| Formula | Space group | Theory | Result |
|---|---|---|---|
| SrAu2Cd | R-3m, rhombohedral | DFT-LDA | unit cell volume (hexagonal axes, Z = 3) 280.0 Å³ |
| ZrTiC2 | P4/mmm | GGA-PBEsol | unit cell volume (4 atoms) 45.73 Å³; volume per atom 11.43 Å³ |
| magnesium germanium nitride | Ima2, orthorhombic | GGA-PBE | unit cell volume 220.3 Å³; number of atoms in the cell 16 |
| Ba4Ti6O13N | Fmm2, orthorhombic | r2SCAN meta-GGA | unit cell volume (Z = 4) 1233 Å³ |
| Mg6IrBi2 | P-62m, hexagonal | r2SCAN meta-GGA | unit cell volume (9 atoms) 205.7 Å³ |
| MnWCoNi | Fmmm, orthorhombic | r2SCAN meta-GGA | unit cell volume (32 atoms) 371.6 Å³ |
| Na2AgScF6 | Fm-3m, cubic | GGA-PBEsol | unit cell volume (40 atoms) 646.2 Å³ |
| Al2AsSb | R3m, rhombohedral | r2SCAN meta-GGA | unit cell volume (hexagonal axes) 313.5 Å³; number of atoms in the cell 12; volume per atom 26.13 Å³ |
| galena (lead sulphide) | Fm-3m, cubic | LAK | unit cell volume 227.1 Å³; number of formula units Z 4 |
| Sn2PtS4Se2 | C2/m, monoclinic | PET-OMat-S+D3(BJ) (machine-learned potential) | unit cell volume 395.8 Å³; number of formula units Z 2 |
| SrAl4 | I4/mmm, tetragonal | r2SCAN meta-GGA | unit cell volume (10 atoms) 222.4 Å³; volume per atom 22.24 Å³ |
| MgCd3Zn2Se6 | Cm, monoclinic | r2SCAN meta-GGA | unit cell volume 632.0 Å³; number of formula units Z 2; volume per atom 26.33 Å³ |